Calculated properties

r²SCAN+rVV10 run on Cu2Ga2TaSe5 in R-3m finished: unit cell volume (hexagonal axes) = 581.1 Å³, number of formula units Z = 3, volume per atom = 19.37 Å³